Computed values

crystal; space group; case; theory; result
ThOS; P4/nmm; -; r2SCAN+D4; E_f -3.41 eV per atom
D019 Al₃La; -; -; r2SCAN; "average vibrational frequency of the lanthanum atoms 112 cm^-1; average vibrational frequency of the aluminum atoms 232 cm^-1"
Y₂NBr₃; C2/m; -; r2SCAN+rVV10; "ΔE_hull 9 meV/atom; E_coh 5.11 eV per atom; mass density 4.70 g/cm^3"
Ti3W(PO4)6; R3; N on O's site, site 9b at 0.18 0.72 0.83; r2SCAN with HSE06 band edges; "(+/0) CTL above the VBM 1.72 eV; (+/0) CTL below the CBM 2.21 eV; (0/−) CTL above the VBM 2.28 eV; (0/−) CTL below the CBM 1.65 eV"
Nb3Te on SiGe(110); -; -; r2SCAN; areal energy density of the interface 0.60 J m⁻²
CuKSbCl₆; P1; -; r2SCAN+rVV10 shifted to the HSE06 gap; "n (λ = 589 nm, E at 24° to b) 1.90; refractive index (589 nm, 52° from c) 2.06; real part of the refractive index at 589 nm with the electric field 25° off the a axis 2.12"
SnAuCu; I4/mmm; +1.5% biaxial strain in the (001) plane, other dimensions held; HSE06; lowest zone-centre optic mode frequency (negative when imaginary) 36.79 cm^-1
BaZrB₂O₆; R3̄c; -; evGW0; calculated band gap 7.66 eV